- cesium nickel chloride (Cs3NiCl5) (I4/mcm, no. 140): PBEsol volume of the conventional unit cell (36 atoms) 1194 Å³, volume per atom 33.18 Å³
- Cs2KAlH6 (Fm-3m): PET-OMAD-S (machine-learned potential) volume of the conventional unit cell (40 atoms) 663.2 Å³
- Pb2H2Cl4 (P2_1/c, no. 14): r2SCAN+rVV10 volume of the conventional unit cell 411.2 Å³, number of atoms in the cell 16
- barium zirconium oxide (Ba2Zr2O5) (Imma, no. 74): r2SCAN volume of the conventional unit cell (Z = 4) 598.7 Å³